At the r2SCAN level, Mg₂ScTaO₆ (R3) (at 300 kelvin) shows a wavenumber below which modes carry 50% of the heat in a polycrystal with 100 nm grains of 91 cm⁻¹ and a wavenumber below which modes carry 90% of the heat in a polycrystal with 100 nm grains of 279 cm⁻¹. According to r2SCAN, CsTlTcFCl5 (Imm2) (remark: doubtful: the cell and its end members may not have kept one structure) has a Cs₂TcFCl₅–Tl₂TcFCl₅ mixing energy (I4mm endmembers as reference) of 9.261 meV/atom. At the a dielectric-dependent hybrid+SOC level, the K₀.₅Ag₀.₅TaO₃/BiAl₀.₅Sc₀.₅O₃ interface (substrate: K₀.₅Ag₀.₅TaO₃(001)) shows a valence band step from BiAl₀.₅Sc₀.₅O₃ to K₀.₅Ag₀.₅TaO₃ of -0.088 eV, a theoretical energy gap of K₀.₅Ag₀.₅TaO₃ of 3.584 eV and a theoretical energy gap of BiAl₀.₅Sc₀.₅O₃ of 3.543 eV. Measurements on unstrained InN (wurtzite, P63mc) find a band gap of 0.69 eV (298 K). According to LDA (VWN), wurtzite InN (P63mc) (-0.8% uniaxial strain along [11-20]) has a theoretical bandgap energy of 0.00 eV.